## Pd2InBi (P4/mmm)
r²SCAN results
intensity reflection coefficient at 450 nm: 57 %
intensity reflection coefficient at 550 nm: 62 %
intensity reflection coefficient at 633 nm: 59 %
intensity reflection coefficient at 650 nm: 57 %

## Ni5Pt7 (Cmmm)
r²SCAN results
abs(m_spin) on Ni (SOC): 0.94 μB
abs(m_spin) on Pt (SOC): 0.30 μB
total spin mag. moment incl. SO coupling: 6.42 μB per formula unit

## C16H8F4I2N2O2 (P-1)
HSE06 results
calculated bandgap energy: 2.53 eV

## ZnTe (P6422)
LDA results
remark: doubtful: the gap is so narrow that the bands may be inverted
effective mass of electrons: 0.03 m_0
observed: ZnTe (F-43m): electron mass 0.12 m_e (weighted average over directions)

## CuGe4SSe4 (R3m)
PBEsol results
atomic volume: 21.0 Å^3/atom

## BiBr3 (C2/m)
r2SCAN+rVV10 results
average Bader volume of Bi: 21.8 Å^3
average Bader volume of Br: 39.2 Å^3

## Cmcm TiSi2(010) on P-4m2 AlGaAs2(001) [zincblende (100)]
r2SCAN+rVV10 results
remark: this method failed a lab check: work of separation
interfacial work of separation: 1.85 J/m^2

## BaGaF5 (C2/c)
r²SCAN results
energy above the convex hull: 82 meV/atom
E_coh: 4.77 eV atom⁻¹
mass per unit volume: 4.34 g/cc

## Cs2(PF6)F2 (C2/m)
r²SCAN results
nearest-neighbour P–F distance: 1.60 Å
smallest fluorine–fluorine separation d_min: 1.97 Å
nearest-neighbour Cs–F distance: 2.92 Å

## PtZr3S6Se2 (R-3m)
MACE-MPA-0+D3(BJ) (machine-learned potential) results
Hill-averaged shear modulus GH: 18.50 GPa
polycrystalline Young's modulus (Hill): 48.38 GPa
elastic tensor component C11: 75.28 GPa
elastic tensor component C12: 26.96 GPa
elastic tensor component C13: 25.13 GPa
elastic tensor component C33: 71.73 GPa

## C22H42N4NiO6 (P-1)
r2SCAN+rVV10 results
energy above the convex hull: 79 meV/atom
E_coh: 4.45 eV atom⁻¹
mass per unit volume: 1.50 g/cc

## FrAm2F8 (C2/m)
r²SCAN results
Am 6d projected DOS at the Fermi level (states/eV per Am atom): 0.026
Am 5f projected DOS at the Fermi level (states/eV per Am atom): 4.37
F 2p projected DOS at the Fermi level (states/eV per F atom): 0.12

## Al4N3P (P-43m), under an applied pressure of 4 GPa
r²SCAN results
remark: without LO-TO splitting
highest Γ-point phonon frequency: 602 cm⁻¹

## La3Mn2Si2N3 (I4/mmm)
r²SCAN results
La 5d projected DOS at the Fermi level (states/eV per La atom): 0.14
La 4f projected DOS at the Fermi level (states/eV per La atom): 0.020
Mn 3d projected DOS at the Fermi level (states/eV per Mn atom): 0.39
Si 3p projected DOS at the Fermi level (states/eV per Si atom): 0.14
N 2p projected DOS at the Fermi level (states/eV per N atom): 0.029

## TlBa6Lu2Ta3O18 (C2/m)
r²SCAN results
magnetic moment: 0.00 μB per atom

## Sr2GaAuN (P4/mmm)
HSE06 results
remark: doubtful: it includes the strain energy of another functional's geometry
E_form: -0.41 eV atom⁻¹